First-principles data

With DFT (PBEsol), we obtain for Mo<sub>2</sub>N (space group No. 162) a cell volume of 107.8 Å³, a number of atoms in the cell of 9 and a volume per atom of 11.97 Å³.
With DFT (PBE), we obtain for Ga<sub>3</sub>AlAs<sub>2</sub>Bi<sub>2</sub> (space group No. 6) a unit-cell volume of 227.0 Å³ and a number of formula units Z of 1.
With CHGNet 0.3.0 (machine-learned potential), we obtain for KTaSe3 (space group Pm-3m) a volume of the unit cell of 136.9 Å³ and a number of atoms in the cell of 5.
Calculations on MgYAg<sub>2</sub> (space group No. 123) with OFR2 yield a volume of the conventional unit cell (4 atoms) of 82.04 Å³.
With HSE12s, we obtain for Y<sub>6</sub>PO<sub>12</sub> (space group No. 148) a unit cell volume (hexagonal axes) of 723.6 Å³, a number of formula units Z of 3 and a volume per atom of 12.70 Å³.
With DFT-LDA, we obtain for Mg<sub>2</sub>Hg<sub>2</sub>RhNi (space group No. 5) a volume of the conventional unit cell (Z = 2) of 223.6 Å³.
Calculations on Lu<sub>2</sub>CoGa<sub>3</sub> (space group No. 164) with DFT (r2SCAN) yield a conventional cell volume (24 atoms) of 431.5 Å³.
With HSE03, we obtain for RbLiHgF<sub>6</sub> (space group No. 149) a cell volume (9 atoms) of 159.6 Å³.